{"formula": "Fe4Co2GeSi", "sg": "P-4m2", "xc": "r²SCAN", "⟨q_Bader⟩(Fe) [e]": 0.15, "⟨q_Bader⟩(Co) [e]": -0.24, "⟨q_Bader⟩(Ge) [e]": -0.16, "⟨q_Bader⟩(Si) [e]": 0.06}
{"formula": "V5Mo4", "sg": "I4/mmm", "xc": "r²SCAN", "⟨q_Bader⟩(V) [e]": 0.45, "⟨q_Bader⟩(Mo) [e]": -0.56}
{"formula": "tetragonal Ca-Ir-Zn compound CaIr₂Zn₄", "sg": "I4/mmm", "xc": "r²SCAN", "⟨q_Bader⟩(Ca) [e]": 1.35, "⟨q_Bader⟩(Ir) [e]": -0.98, "⟨q_Bader⟩(Zn) [e]": 0.15}
{"formula": "orthorhombic Cs₄PuCl₆ (cesium plutonium chloride)", "sg": "Cmce", "xc": "r²SCAN+U", "⟨q_Bader⟩(Cs) [e]": 0.86, "⟨q_Bader⟩(Pu) [e]": 1.55, "⟨q_Bader⟩(Cl) [e]": -0.83}
{"formula": "orthorhombic Hf-Rh-Cu compound Hf₃Rh₄Cu", "sg": "Pmmm", "xc": "r²SCAN", "⟨q_Bader⟩(Hf) [e]": 1.69, "⟨q_Bader⟩(Rh) [e]": -1.24, "⟨q_Bader⟩(Cu) [e]": -0.11}
{"formula": "trigonal BaScCr₂O₈ (barium scandium chromium oxide)", "sg": "P3̄m1", "xc": "r²SCAN+U", "⟨q_Bader⟩(Ba) [e]": 1.69, "⟨q_Bader⟩(Sc) [e]": 2.16, "⟨q_Bader⟩(Cr) [e]": 2.17, "⟨q_Bader⟩(O) [e]": -1.02}
{"formula": "monoclinic Cs₂SrV₃F₁₂ (cesium strontium vanadium fluoride)", "sg": "C2/m", "xc": "r²SCAN+U", "⟨q_Bader⟩(Cs) [e]": 0.94, "⟨q_Bader⟩(Sr) [e]": 1.73, "⟨q_Bader⟩(V) [e]": 1.96, "⟨q_Bader⟩(F) [e]": -0.79}
{"formula": "tetragonal Ta-Fe-Ir compound TaFeIr₂", "sg": "P4/mmm", "xc": "r²SCAN", "⟨q_Bader⟩(Ta) [e]": 1.63, "⟨q_Bader⟩(Fe) [e]": 0.45, "⟨q_Bader⟩(Ir) [e]": -1.04}
{"formula": "LaRhSb2", "sg": "P4/nmm", "xc": "r²SCAN+rVV10", "⟨q_Bader⟩(La) [e]": 1.51, "⟨q_Bader⟩(Rh) [e]": -0.66, "⟨q_Bader⟩(Sb) [e]": -0.43}
{"formula": "tetragonal CaAgP (calcium silver phosphide)", "sg": "P4/nmm", "xc": "r²SCAN", "⟨q_Bader⟩(Ca) [e]": 1.42, "⟨q_Bader⟩(Ag) [e]": 0.02, "⟨q_Bader⟩(P) [e]": -1.44}
{"formula": "rhombohedral AgSrTeI", "sg": "R3̄m", "xc": "r²SCAN+rVV10", "⟨q_Bader⟩(Ag) [e]": 0.17, "⟨q_Bader⟩(Sr) [e]": 1.50, "⟨q_Bader⟩(Te) [e]": -0.90, "⟨q_Bader⟩(I) [e]": -0.77}
{"formula": "CrSeS", "sg": "P21/m", "xc": "r²SCAN+rVV10", "⟨q_Bader⟩(Cr) [e]": 1.29, "⟨q_Bader⟩(Se) [e]": -0.54, "⟨q_Bader⟩(S) [e]": -0.75}